First-principles data

compound	space group	functional	result
PdTeO3	P21/m	r2SCAN+rVV10	mean nearest-neighbour (NN) distance of palladium for a coordination number of 4 2.017 Å
Ni2PtCu4Al3	P3m1	r²SCAN	calculated band gap 0.0 eV
bismuth iron indium oxide BiFe2InO6	R3	HSE06	calculated band gap 2.8 eV
sodium zinc indium chloride NaZnInCl4	P21/m	r2SCAN+rVV10 shifted to the HSE06 gap	refractive index at 589 nm for light polarized along b 1.88; real part of the refractive index at 589 nm with the electric field 5° off the a axis 1.91; RI at 589 nm (close to the ab-plane normal) 1.96